Computed values

Calculations on Cs₂LiAlCl₆ (space group P3̄m1) with HSE06 yield a calculated E_gap of 6.24 eV.
Calculations on Li₄AlRhO₆ (space group C2) with r2SCAN yield a N_3p(E_F) of Al in states/(eV·Al atom) of 0.009, a N_4d(E_F) of Rh in states/(eV·Rh atom) of 1.14 and a N_2p(E_F) of O in states/(eV·O atom) of 0.17.
Calculations on CdThBr₆ (space group R3̄) with r2SCAN+rVV10 yield an electric field gradient V_zz at Br of 17.5 ×10²¹ V/m², an EFG asymmetry parameter η at the Br site of 0.39, an absolute value of the nuclear quadrupole coupling constant of bromine of 130 MHz and a position of the highest-frequency peak in the bromine NQR spectrum of 66.8 MHz.
With r2SCAN+rVV10, we obtain for a (101̄4)-oriented surface of Pd₃Sn₂S₂ (space group R3̄m) a γ_surf of 0.82 J/m2.
Calculations on a (110)-oriented surface of Hf₂Al (space group I4/mcm) with r2SCAN yield a γ_surf of 2.14 J/m2.
Calculations on ScCu₉Sn₂ (space group R3̄m) with r2SCAN yield an electric field gradient V_zz at Sc of 3.13 ×10²¹ V/m², an EFG asymmetry parameter η at the Sc site of 0.00, an absolute value of the nuclear quadrupole coupling constant of scandium of 16.6 MHz, a position of the highest-frequency peak in the scandium NQR spectrum of 3.56 MHz, an electric field gradient V_zz at Sn of -1.69 ×10²¹ V/m² and an EFG asymmetry parameter η at the Sn site of 0.00.
With TM, we obtain for CdSiN2 (space group I-42d) a hole conductivity effective mass (directional harmonic mean) of 1.038 m₀.
With HSE06, we obtain for Ba2AlTaO6 (space group Fm-3m) a heat of formation of -3.15 eV atom⁻¹.